First-principles data

Formula  Symmetry  Case  Functional  Result
Be1 O1  #216  temperature: 300, bands: hse06, carriers: holes, doping: 19  perturbation theory (r2SCAN)  ε<sub>∞</sub> used in AMSET 3.0
ordered CuI<sub>0.5</sub>Br<sub>0.5</sub>  #115  temperature: 300, carriers: holes, doping: 19  r2SCAN meta-GGA  ε<sub>∞</sub> used in AMSET 5.4; DC dielectric constant specified in the AMSET settings 7.3; effective polar optical phonon energy ħω_po 18 meV; P-wave modulus (AMSET input) 64 GPa
Ge2TeSe  R3m  temperature: 600, bands: hse06, carriers: holes, doping: 19  perturbation theory (r2SCAN)  ε<sub>∞</sub> used in AMSET 29.7